Li3TaO4 in C2/c; r2SCAN meta-GGA; unit-cell volume: 297.0 Å³; number of atoms in the cell: 32
tetragonal LuRu2Si2 in #139; GGA-PBE; unit-cell volume (Z = 2): 163.8 Å³; volume per atom: 16.38 Å³
monoclinic BeZn2Te2Se in #8; r2SCAN meta-GGA; unit-cell volume (24 atoms): 592.1 Å³
Hf4Te9 in R-3m; r²SCAN+rVV10; unit-cell volume (hexagonal axes): 2413 Å³; number of formula units Z: 6; volume per atom: 30.93 Å³